DFT results

We ran DFT-r2SCAN on As4Ca4Ti (No. 15) and found that its cell volume V is 1657 Å³ and its number of formula units Z is 8.
We ran DFT-r2SCAN on ordered Hg0.5Zn0.5O (No. 166) and found that its cell volume V (hexagonal axes, 12 atoms) is 161.4 Å³ and its volume per atom is 13.45 Å³.
We ran r2SCAN+rVV10 on SrGa3Te4 (P-3m1) and found that its cell volume V (16 atoms) is 546.2 Å³ and its volume per atom is 34.14 Å³.
We ran DFT-r2SCAN on Cu3PO4 (copper(I) phosphate) (No. 15) and found that its volume of the unit cell is 366.7 Å³ and its number of formula units Z is 4.
We ran r2SCAN+rVV10 on C18H17BrN2O2 (No. 4) and found that its unit-cell volume is 745.6 Å³ and its number of atoms in the cell is 80.
When Cu2Mg2Sb3Sm (No. 156) is calculated with DFT-r2SCAN, the cell volume V is 361.8 Å³ and the number of formula units Z is 2.
We ran DFT-PBE on La2AlGaO6 (R-3) and found that its unit cell volume (hexagonal axes, 30 atoms) is 349.8 Å³ and its volume per atom is 11.66 Å³.
We ran SevenNet-0 (machine-learned potential) on Zn3InScO6 (R3m) and found that its unit-cell volume (hexagonal axes, Z = 3) is 425.6 Å³.
When ordered Mg0.75Hg0.25O (No. 129) is calculated with DFT-r2SCAN, the volume of the unit cell (16 atoms) is 177.0 Å³.
We ran N12 on Ag3Pt (No. 12) and found that its unit cell volume is 131.5 Å³, its number of atoms in the cell is 8 and its volume per atom is 16.44 Å³.
We ran DFT-r2SCAN on Pd6SiZn2 (No. 189) and found that its unit-cell volume is 128.6 Å³, its number of atoms in the cell is 9 and its volume per atom is 14.29 Å³.
We ran PET-MAD-S 1.6 (machine-learned potential) on hcp magnesium and found that its cell volume V is 45.54 Å³ and its number of atoms in the cell is 2.